Computed values

BLYP run on TiNi6Si (P4/mmm) finished: V/N = 11.8 A^3/atom
DFT-r2SCAN run on orthorhombic Ga4NiTb (Cmcm, no. 63) finished: resistivity–mean free path product along the worst axis = 25.7 ×10⁻¹⁶ Ω m²
HSEsol run on rhombohedral HgMgNa2F6 (R3, no. 146), +0.5% [1-100] uniaxial strain finished: calculated Eg (direct) = 4.980 eV
r²SCAN+rVV10 run on trigonal Ba3OS2 (P-3m1, no. 164) finished: valence-band hole effective mass within the ab plane = 0.99 m₀, hole mass parallel to the c-axis = 1.4 m₀